Simulation summary

monoclinic LuNbO4 (lutetium niobate) [P2/c] by r2SCAN meta-GGA → main component Vzz of the EFG tensor at Lu -7.96 ×10²¹ V/m², quadrupole asymmetry parameter for lutetium 0.85, size of the Lu NMR quadrupolar coupling CQ 672 MHz, Lu NQR frequency ν_NQR (highest line) 133 MHz, main component Vzz of the EFG tensor at Nb -12.9 ×10²¹ V/m², quadrupole asymmetry parameter for niobium 0.09
orthorhombic ScRhGa2 [Cmcm] by r2SCAN meta-GGA → main component Vzz of the EFG tensor at Sc -2.95 ×10²¹ V/m², quadrupole asymmetry parameter for scandium 0.73, size of the Sc NMR quadrupolar coupling CQ 15.7 MHz, Sc NQR frequency ν_NQR (highest line) 3.18 MHz, main component Vzz of the EFG tensor at Rh 4.05 ×10²¹ V/m², quadrupole asymmetry parameter for rhodium 0.88